[r2SCAN+SOC] barium strontium magnesium arsenide BaSrMgAs2 (#36) (remark: doubtful: it includes the strain energy of another functional's geometry): formation enthalpy = -1.3 eV atom⁻¹
[hybrid DFT (HSE06)] Cu2Al3 intermetallic (#164): lowest optical phonon frequency at Γ (imaginary shown as negative) = 125.8 cm-1
[DFT (r2SCAN)] Ag3OsI2F6 (C2/m), 189Os Mössbauer spectrum: Os Mössbauer isomer shift with respect to the ¹⁸⁹Ir source = 0.26 mm/s
[DFT (r2SCAN)] silver copper indium sulfide Ag2CuInS4 (#82), T = 300 K: frequency at which the normalised accumulated lattice thermal conductivity reaches 50% = 29 cm-1, frequency at which the normalised accumulated lattice thermal conductivity reaches 90% = 63 cm-1